r²SCAN shifted to the HSE06 gap gives NaLi2CoH6 (P-3m1) a lowest photon energy with direct absorption coefficient α_dir ≥ 1 μm⁻¹ of 4.71 eV, a calculated offset of the absorption onset above the band gap of 0.54 eV, a lowest photon energy with direct absorption coefficient α_dir ≥ 10 μm⁻¹ of 6.44 eV, an α_dir(589 nm) of 0.00 per μm and an ideal solar cell efficiency for a 0.5 μm thick absorber with direct absorption only of 0.0 %. r²SCAN + SOC gives KAcPtO3 (C2/m) a spin-splitting energy ΔE (VB) of 0.00 meV, a valence-band linear Rashba/Dresselhaus spin-splitting coefficient of 0.00 eV Å, a spin-orbit-induced spin splitting in the conduction band of 0.00 meV and a SOC-induced spin-splitting parameter α (conduction band) of 0.00 eV Å. r²SCAN+rVV10 predicts that GeAs4Se8 (F-43m) has a Pugh's ratio B/G of 6.33, a vl of 3.10 km/s, a transverse elastic wave velocity vt of 1.12 km/s, a mean sound speed of 1.27 km/s, a TD of 129 K and a minimum lattice thermal conductivity κ_min of 0.34 W/mK. EAM (force field) gives intermetallic Ni5Al3 (Cmmm, #65) (under biaxial strain of +1% in the (100) plane) a lowest zone-center optical phonon frequency (negative if imaginary) of 94.79 cm^-1. r2SCAN meta-GGA predicts that gadolinium platinum silicide (GdPt2Si) (Pnma, #62) has a Vzz at the Gd nucleus of -8.79 ×10²¹ V/m², a ηQ(Gd) of 0.30, an unsigned quadrupole coupling constant (QCC) of Gd of 270 MHz, a highest Gd NQR frequency of 137 MHz and a Vzz at the Si nucleus of 1.75 ×10²¹ V/m². r2SCAN meta-GGA gives Ca2ZnAsN (P2_1/m, #11) (temp. 600 K) a κph ∥ a of 2.0 W/mK, a κL,b of 2.7 W/mK and a c-axis lattice thermal conductivity of 1.5 W/mK. r²SCAN+U gives olivine-type MgCoSiO4 (temp. 300 K) a κph ∥ a of 5.3 W/mK, a κL,b of 8.9 W/mK and a c-axis lattice thermal conductivity of 10 W/mK. r2SCAN meta-GGA predicts that intermetallic Pd2Be (I4/mmm, #139) has a n(Pd 4d) per atom summed over filled states of 9.3 and a Pd 4d-band center vs. EF (occupied states) of -3.03 eV. r²SCAN+rVV10 gives Y8GaTe4Se3 (R-3m, #166) a n(Te 5s) per atom summed over filled states of 1.6, a Te 5s-band center vs. EF (occupied states) of -12.60 eV, a n(Te 5p) per atom summed over filled states of 4.6, a Te 5p-band center vs. EF (occupied states) of -4.20 eV, a n(Se 4p) per atom summed over filled states of 4.6 and a Se 4p-band center vs. EF (occupied states) of -5.18 eV. r²SCAN+rVV10 with HSE06 band edges gives monoclinic Sc2Si2O7 (110) with a delafossite PtCoO2 (0001) overlayer (remark: this method failed a lab check: a barrier's change between two metals on one substrate) an n-type barrier height of 2.67 eV and a p-type barrier height of 3.72 eV. r2SCAN meta-GGA gives intermetallic Ni3Pd12Cu (P4/mmm, #123) a cohesive energy (E_coh) of 4.18 eV atom⁻¹ and a calculated density of 11.2 g/cm^3. HSE06 hybrid DFT gives the (0 0 1) intermetallic Sr2Bi3 surface (Pnna, #52) (9.9 Å thick) an E_vac − EF of 3.16 eV. r2SCAN meta-GGA predicts that beta-germanium(IV) sulfide (P2_1/c, #14) has a calculated smallest direct band-gap energy Eg,dir of 2.71 eV. HSE06 hybrid DFT gives ZrHf2S2Se4 (P-3m1, #164) a calculated band gap Eg of 0.96 eV. DFT (PBEsol) gives SrCaCl4 (P4/nmm) (2 + 2 superlattice) (remark: doubtful) an effective mass of electrons of 0.83 m₀. r2SCAN meta-GGA predicts that zinc beryllium selenide (ZnBeSe2) (Cm, #8) has an incompressibility of 72 GPa. r²SCAN+rVV10 gives Rb3SbSe3 (P213) a Vzz at the Sb nucleus of -23.6 ×10²¹ V/m², a ηQ(Sb) of 0.00, an unsigned quadrupole coupling constant (QCC) of Sb of 310 MHz, a highest Sb NQR frequency of 93.1 MHz, a Vzz at the Se nucleus of 34.3 ×10²¹ V/m² and a ηQ(Se) of 0.10. r²SCAN+rVV10 predicts that C5H8N6O (P21/c) has an energy above the convex hull of 126 meV atom⁻¹, a cohesive energy (E_coh) of 4.66 eV atom⁻¹ and a calculated density of 1.44 g/cm^3. r2SCAN meta-GGA gives yttrium iron tungsten oxide (YFeW2O8) (P-1, #2) a mean-field ordering temperature of 286 K and a θCW of -83 K. HSE06 hybrid DFT predicts that a random mixed crystal of HgS0.629Te0.371 (F-43m, #216) has a bandgap calculated with spin–orbit coupling (SOC) of 0.00 eV and a calculated bowing parameter b of the energy gap of 0.36 eV. r2SCAN meta-GGA predicts that barium chromium niobium sulfide (Ba2CrNbS6) (C2/m, #12) has a net magnetization of 0.00 μB/atom. r2SCAN meta-GGA predicts that CuScOS (R-3m, #166) has an energy above the convex hull of 50 meV atom⁻¹, a cohesive energy (E_coh) of 5.55 eV atom⁻¹ and a calculated density of 4.78 g/cm^3. r²SCAN+U predicts that Ac3NiGa2O9 (P-3m1) has a n(Ac 6d) per atom summed over filled states of 1.0, an Ac 6d-band center vs. EF (occupied states) of -3.14 eV, a n(Ac 5f) per atom summed over filled states of 0.4, an Ac 5f-band center vs. EF (occupied states) of -2.86 eV, a n(O 2p) per atom summed over filled states of 4.8 and an O 2p-band center vs. EF (occupied states) of -2.70 eV. r2SCAN meta-GGA predicts that hole self-trapping in cotunnite hafnia (Pnma, #62) has a trapping energy E_trap of 0.35 eV, an energy level above the valence band maximum of 1.44 eV, a lattice deformation energy of 1.09 eV and a migration barrier of 0.14 eV. r2SCAN meta-GGA predicts that Ag2SiS3 (P21/c) (remark: without LO-TO splitting) has a highest Γ-point phonon frequency of 592 cm^-1. DFT (PBEsol) gives Be4S3O (Cm, #8) a mean bond length at the O site for 4-fold coordination of 1.788 Å and a mean bond length at the S site for 4-fold coordination of 2.075 Å. HSE06 hybrid DFT predicts that In on Ga's site next to a vacancy of N in wurtzite GaN (P63mc) has a charge-state transition level (2+/3+) referenced to the VBM of 0.04 eV, a charge-state transition level (2+/3+) under the CBM of 3.16 eV, a charge-state transition level (+/2+) referenced to the VBM of 0.07 eV, a charge-state transition level (+/2+) under the CBM of 3.13 eV, a charge-state transition level (0/+) referenced to the VBM of 3.04 eV and a charge-state transition level (0/+) under the CBM of 0.16 eV. r²SCAN+U predicts that Cs3Mn4P12O36 (Cm, #8) has an onset of opposite-spin states below the top of the valence band of 0.14 eV and an onset of opposite-spin states above the bottom of the conduction band of 2.46 eV. r2SCAN meta-GGA predicts that Np3CmO8 (R-3m) has a nearest-neighbour Np–O distance of 2.16 Å and a dNN(Cm–O) of 2.42 Å. r2SCAN meta-GGA gives intermetallic HfV2Al4 (I4/mmm, #139) a Vzz at the Hf nucleus of 7.20 ×10²¹ V/m², a ηQ(Hf) of 0.00, an unsigned quadrupole coupling constant (QCC) of Hf of 587 MHz, a highest Hf NQR frequency of 126 MHz, a Vzz at the V nucleus of -5.78 ×10²¹ V/m² and a ηQ(V) of 0.00. r²SCAN + SOC predicts that holes in CaSeO4·2H2O (C2/c) (remark: The holes are so heavy that they may hop rather than move in bands, which the calculation assumes) has a peak thermoelectric power factor per relaxation time at 300 K of 10 ×10¹⁰ W/(m K² s), a peak thermoelectric power factor per relaxation time at 600 K of 10 ×10¹⁰ W/(m K² s) and a peak thermoelectric power factor per relaxation time at 900 K of 10 ×10¹⁰ W/(m K² s). HSE06 hybrid DFT gives a thin film exposing the (110) face of intermetallic Ta2AuAl (approx. thickness 8 Å, Sn instead of the outermost Al) a calculated band gap Eg of 0.00 eV.